Compound	Space group	System	Theory	Result
UAgBr6	C2	-	r2SCAN+rVV10	energy above hull (E_hull) 0.0 meV per atom; E_coh 3.44 eV/atom; mass density 5.45 g/cc; spin-orbit-corrected formation energy per atom -1.198 eV/atom
Sn7Se50	P1	no spin	r2SCAN+rVV10	mass density 5.00 g/cc; E_coh 2.94 eV/atom